Computed values

Q: What does r2SCAN give for hexagonal Mg3PdPt2In3 (P-62m, #189)?
A: The small-sphere absorption in water over the 400–700 nm range is 23 μm²/μm³ and the small-sphere absorption in water over the 700–1350 nm range is 3.0 μm²/μm³.

Task: estimate the r2SCAN result for Sc3HfCu2 (P4mm).
Answer: small-sphere absorption in water over the 400–700 nm range 22 μm²/μm³ and small-sphere absorption in water over the 700–1350 nm range 6.5 μm²/μm³

Task: estimate the r2SCAN result for hexagonal Sc3Ru3GeP2 (P-62m, #189).
Answer: small-sphere absorption in water over the 400–700 nm range 11 μm²/μm³ and small-sphere absorption in water over the 700–1350 nm range 5.2 μm²/μm³

Q: What does r2SCAN give for Sc3AgN (P4/mbm)?
A: The small-sphere absorption in water over the 400–700 nm range is 18 μm²/μm³ and the small-sphere absorption in water over the 700–1350 nm range is 7.5 μm²/μm³.

Q: What does r2SCAN give for orthorhombic Dy2NiSn6 (Cmmm, #65)?
A: The small-sphere absorption in water over the 400–700 nm range is 13 μm²/μm³ and the small-sphere absorption in water over the 700–1350 nm range is 4.3 μm²/μm³.

Q: What does r2SCAN give for monoclinic Pt3GeSi2 (P21/m, #11)?
A: The small-sphere absorption in water over the 400–700 nm range is 13 μm²/μm³ and the small-sphere absorption in water over the 700–1350 nm range is 5.8 μm²/μm³.

Task: estimate the r2SCAN result for tetragonal Ti5Ir4In (P4/mmm, #123).
Answer: small-sphere absorption in water over the 400–700 nm range 8.7 μm²/μm³ and small-sphere absorption in water over the 700–1350 nm range 3.9 μm²/μm³

Q: What does r2SCAN give for tetragonal TiCuSi2 (I4/mmm, #139)?
A: The small-sphere absorption in water over the 400–700 nm range is 12 μm²/μm³ and the small-sphere absorption in water over the 700–1350 nm range is 3.9 μm²/μm³.

Q: What does r2SCAN give for orthorhombic Ba2MgPt2 (Immm, #71)?
A: The small-sphere absorption in water over the 400–700 nm range is 22 μm²/μm³ and the small-sphere absorption in water over the 700–1350 nm range is 8.1 μm²/μm³.

Q: What does r2SCAN give for cubic CaNi4In (F-43m, #216)?
A: The small-sphere absorption in water over the 400–700 nm range is 26 μm²/μm³ and the small-sphere absorption in water over the 700–1350 nm range is 3.6 μm²/μm³.

Q: What does r2SCAN give for orthorhombic Ta5W3 (Cmmm, #65)?
A: The small-sphere absorption in water over the 400–700 nm range is 14 μm²/μm³ and the small-sphere absorption in water over the 700–1350 nm range is 5.4 μm²/μm³.

Q: What does r2SCAN give for orthorhombic Mo3AlB4 (Pmmm, #47)?
A: The small-sphere absorption in water over the 400–700 nm range is 11 μm²/μm³ and the small-sphere absorption in water over the 700–1350 nm range is 4.6 μm²/μm³.

Task: estimate the r2SCAN result for tetragonal Ca4ScSn3 (I4/mcm, #140).
Answer: small-sphere absorption in water over the 400–700 nm range 15 μm²/μm³ and small-sphere absorption in water over the 700–1350 nm range 4.1 μm²/μm³

Task: estimate the r2SCAN result for Ca2Pt3Ga4Si (P-4m2).
Answer: small-sphere absorption in water over the 400–700 nm range 23 μm²/μm³ and small-sphere absorption in water over the 700–1350 nm range 4.7 μm²/μm³

Q: What does r2SCAN give for cubic Ta2MnRu (Fm-3m, #225)?
A: The small-sphere absorption in water over the 400–700 nm range is 6.8 μm²/μm³ and the small-sphere absorption in water over the 700–1350 nm range is 4.7 μm²/μm³.

Task: estimate the r2SCAN result for monoclinic SrNi2Sn2 (C2/m, #12).
Answer: small-sphere absorption in water over the 400–700 nm range 24 μm²/μm³ and small-sphere absorption in water over the 700–1350 nm range 7.1 μm²/μm³

Q: What does r2SCAN give for tetragonal Zn8In (I4/mmm, #139)?
A: The small-sphere absorption in water over the 400–700 nm range is 6.7 μm²/μm³ and the small-sphere absorption in water over the 700–1350 nm range is 0.22 μm²/μm³.

Task: estimate the r2SCAN result for monoclinic MgSc2TaN4 (P2/m, #10).
Answer: small-sphere absorption in water over the 400–700 nm range 6.6 μm²/μm³ and small-sphere absorption in water over the 700–1350 nm range 27 μm²/μm³

Q: What does r2SCAN give for tetragonal YPdZnSi2 (I-4m2, #119)?
A: The small-sphere absorption in water over the 400–700 nm range is 14 μm²/μm³ and the small-sphere absorption in water over the 700–1350 nm range is 5.6 μm²/μm³.